{"compound": "Pb4ZnSe3Te2", "space_group": "R-3m", "method": "HSE06", "unit cell volume (hexagonal axes) [Å³]": 870.7, "number of formula units Z": 3, "volume per atom [Å³]": 29.02}
{"compound": "ReW2O9", "space_group": "Cmmm, No. 65", "method": "LDA", "unit cell volume (Z = 2) [Å³]": 318.6, "volume per atom [Å³]": 13.28}
{"compound": "C18H10Cl2", "space_group": "P-1, No. 2", "method": "r2SCAN+D3(BJ)", "remark": "doubtful: the cell isn't fully relaxed", "volume of the conventional unit cell [Å³]": 615.5, "number of formula units Z": 2}
{"compound": "Fe9Ge", "space_group": "C2", "method": "r2SCAN", "volume of the unit cell [Å³]": 244.2, "number of formula units Z": 2}
{"compound": "Zr3MoPt2", "space_group": "P4/mmm", "method": "PET-OMat-S (machine-learned potential)", "unit cell volume [Å³]": 112.2, "number of formula units Z": 1}
{"compound": "CdZn3O4", "space_group": "P-4m2", "method": "MS1", "conventional cell volume [Å³]": 104.9, "number of formula units Z": 1, "volume per atom [Å³]": 13.12}
{"compound": "ordered Ga0.8Al0.2As", "space_group": "I-4, No. 82", "method": "r2SCAN+rVV10", "volume of the conventional unit cell (20 atoms) [Å³]": 450.8}
{"compound": "SiC3", "space_group": "P-4m2", "method": "PBEsol", "cell volume (4 atoms) [Å³]": 31.72}
{"compound": "KPbIrH6", "space_group": "P3m1", "method": "PET-OMAD-S (machine-learned potential)", "unit cell volume [Å³]": 118.8, "number of formula units Z": 1}
{"compound": "NbTi3O8", "space_group": "P2/m", "method": "PET-OMat-S (machine-learned potential)", "cell volume (12 atoms) [Å³]": 133.2}
{"compound": "MgHgTe2", "space_group": "R3m", "method": "r2SCAN+rVV10", "volume of the unit cell (hexagonal axes) [Å³]": 408.5, "number of formula units Z": 3, "volume per atom [Å³]": 34.04}
{"compound": "HfZr2TiN4", "space_group": "C2/m", "method": "PBEsol", "cell volume [Å³]": 177.7, "number of formula units Z": 2, "volume per atom [Å³]": 11.11}
{"compound": "Al5Ni2Ti", "space_group": "I4/mmm, No. 139", "method": "r2SCAN", "volume of the unit cell [Å³]": 218.7, "number of atoms in the cell": 16}
{"compound": "Cd4CoTb", "space_group": "P-62m, No. 189", "method": "PBE", "cell volume V [Å³]": 379.3, "number of formula units Z": 3, "volume per atom [Å³]": 21.07}
{"compound": "Sn2Pb3S3Se2", "space_group": "R3m, No. 160", "method": "OFR2", "volume of the conventional unit cell (hexagonal axes, Z = 3) [Å³]": 781.9}
{"compound": "Ga7PAs4Sb2", "space_group": "R3m, No. 160", "method": "PET-MAD-S 1.6 (machine-learned potential)", "volume of the conventional unit cell (hexagonal axes, Z = 3) [Å³]": 1013}
{"compound": "Al3W", "space_group": "P4/mmm, No. 123", "method": "EAM (force field)", "volume of the conventional unit cell [Å³]": 67.52, "number of formula units Z": 1}
{"compound": "TaW2MoN4", "space_group": "Amm2", "method": "HSE06", "unit cell volume (16 atoms) [Å³]": 162.6, "volume per atom [Å³]": 10.16}
{"compound": "ZnHgMg3S5", "space_group": "R3m, No. 160", "method": "r2SCAN", "cell volume (hexagonal axes) [Å³]": 679.0, "number of formula units Z": 3, "volume per atom [Å³]": 22.63}
{"compound": "ordered CdS0.5Se0.5", "space_group": "Pmmn, No. 59", "method": "PBEsol", "cell volume [Å³]": 167.7, "number of atoms in the cell": 8}
{"compound": "ZrHfInTlO6", "space_group": "Cm, No. 8", "method": "PBEsol", "conventional cell volume (20 atoms) [Å³]": 393.7, "volume per atom [Å³]": 19.68}
{"compound": "Al7As2Sb5", "space_group": "R3m, No. 160", "method": "r2SCAN-L", "unit-cell volume (hexagonal axes) [Å³]": 1152, "number of formula units Z": 3}
{"compound": "BiPb3AuAg", "space_group": "C2, No. 5", "method": "r2SCAN", "unit cell volume (12 atoms) [Å³]": 316.2}
{"compound": "AlBNAs", "space_group": "P3m1, No. 156", "method": "rVV10", "conventional cell volume (12 atoms) [Å³]": 155.1}
{"compound": "Ta3Tl", "space_group": "P4/mmm", "method": "PBEsol", "cell volume V [Å³]": 74.43, "number of atoms in the cell": 4}
{"compound": "PtLa2Si3", "space_group": "P6/mmm, No. 191", "method": "r2SCAN", "unit-cell volume (Z = 2) [Å³]": 264.1, "volume per atom [Å³]": 22.01}
{"compound": "SnZrMg2O6", "space_group": "I4/m, No. 87", "method": "MACE-MPA-0+D3(BJ) (machine-learned potential)", "unit cell volume [Å³]": 247.7, "number of formula units Z": 2}
{"compound": "Fe3Mg3O8", "space_group": "R-3m, No. 166", "method": "r2SCAN+U", "unit cell volume (hexagonal axes, Z = 3) [Å³]": 437.6}
{"compound": "CdBiBr", "space_group": "Cm, No. 8", "method": "r2SCAN+rVV10", "cell volume (Z = 4) [Å³]": 391.8}
{"compound": "Dy2BaSe4", "space_group": "Pnma, No. 62", "method": "r2SCAN+rVV10", "conventional cell volume [Å³]": 798.6, "number of atoms in the cell": 28}
{"compound": "ZrWS2", "space_group": "Pmm2", "method": "MACE-MPA-0 (machine-learned potential)", "cell volume V (Z = 1) [Å³]": 63.76}
{"compound": "TiKPBr", "space_group": "R3m, No. 160", "method": "PBEsol", "unit cell volume (hexagonal axes, 12 atoms) [Å³]": 281.4, "volume per atom [Å³]": 23.45}